First-principles data

At the vdW-DF2 level, half-Heusler ZrNiGe (space group F-43m) shows a volume of the conventional unit cell of 219.1 Å³, a number of formula units Z of 4 and a volume per atom of 18.26 Å³. According to r2SCAN, calcium tellurate (space group P2/c) has a unit cell volume (Z = 2) of 157.8 Å³ and a volume per atom of 13.15 Å³. At the PET-OMat-S (machine-learned potential) level, hexagonal cesium cadmium tribromide shows a conventional cell volume of 375.7 Å³ and a number of atoms in the cell of 10. According to r2SCAN, CrFeNi2 (space group I4/mmm) has a cell volume of 91.28 Å³ and a number of formula units Z of 2. According to PET-OMAD-S (machine-learned potential), Sn3SeTe2 (space group P-3m1) has a unit cell volume of 176.0 Å³ and a number of atoms in the cell of 6. According to TM, BaAuO2 (space group C2/m) has a unit-cell volume of 183.9 Å³ and a number of atoms in the cell of 8. According to r2SCAN, Cs3PO4 (space group Pnma) has a unit cell volume of 708.2 Å³, a number of formula units Z of 4 and a volume per atom of 22.13 Å³. According to r2SCAN, AlNbO3 (space group P-6m2) has a cell volume of 50.75 Å³ and a number of atoms in the cell of 5. At the r2SCAN level, MnCu5 (space group Cmmm) shows a conventional cell volume of 144.3 Å³, a number of formula units Z of 2 and a volume per atom of 12.02 Å³. According to r2SCAN, HfMnAs (space group Pnma) has a unit-cell volume of 191.2 Å³, a number of formula units Z of 4 and a volume per atom of 15.93 Å³. According to r2SCAN, Cs4BiPa3O12 (space group Im-3m) has a conventional cell volume of 679.6 Å³ and a number of formula units Z of 2. According to r²SCAN+D3, BaAl2Si4 (space group Cmc21) has a unit cell volume (28 atoms) of 609.3 Å³. At the r²SCAN+rVV10 level, Sn2(PO4)Cl (space group P21) shows a cell volume of 286.7 Å³ and a number of atoms in the cell of 16. According to SevenNet-0 (machine-learned potential), Sr3Ta2O8 (space group R-3m) has a volume of the conventional unit cell (hexagonal axes) of 637.1 Å³ and a number of atoms in the cell of 39. At the r2SCAN level, PtPdCd4 (space group P4/mmm) shows a conventional cell volume (Z = 1) of 130.2 Å³ and a volume per atom of 21.70 Å³. At the MACE-MPA-0 (machine-learned potential) level, BaPbZr2O6 (space group Pmm2) shows a unit cell volume of 153.4 Å³ and a number of atoms in the cell of 10. At the AM05 level, LiMg2GaS4 (space group I-42m) shows a cell volume of 344.1 Å³ and a number of formula units Z of 2. According to PBEsol, Mo4InB2P (space group P-6m2) has a conventional cell volume (8 atoms) of 109.3 Å³. According to PET-MAD-S 1.6 (machine-learned potential), SrLaAg2Bi2 (space group P-3m1) has a unit cell volume (6 atoms) of 176.7 Å³. According to r2SCAN, Na3Ce2Th (space group P-3m1) has a cell volume (6 atoms) of 206.3 Å³. At the SevenNet-0+D3(BJ) (machine-learned potential) level, CsRbAuSb (space group P21/m) (remark: doubtful: it relaxed to a cell whose proportions differ from the given one's by over 8%) shows a volume of the unit cell (8 atoms) of 302.8 Å³ and a volume per atom of 37.85 Å³. At the vdW-DF2 level, gold shows a unit cell volume (4 atoms) of 79.44 Å³ and a volume per atom of 19.86 Å³. According to PET-OMat-S (machine-learned potential), Al3Sc6In2GaN12 (space group P-1) has a cell volume V of 261.7 Å³ and a number of formula units Z of 1. At the PET-OMat-S (machine-learned potential) level, Ge2S5 (space group C2/m) shows a unit cell volume (14 atoms) of 350.4 Å³ and a volume per atom of 25.03 Å³.